Computed values

| formula | space group | method | BR (300 K, r2SCAN) [GPa] |
|---|---|---|---|
| hexagonal Ti4SiN3 | P6_3/mmc | r²SCAN, Reuss's bound at 300 K | 221.7 |
| Ca3YZn4 | Amm2 | r²SCAN, Reuss's bound at 300 K | 36.5 |